Simulation summary

| Crystal | Symmetry | Method | Remark | Result |
|---|---|---|---|---|
| As2 Ni1 Tm2 | P63/mmc, No. 194 | DFT-r2SCAN | 4f levels left out | theoretical electronic band gap 0.0 eV |
| Nb2 Si1(1 0 3) slab | I4/mcm, No. 140 | DFT-r2SCAN | - | WF 3.9 eV |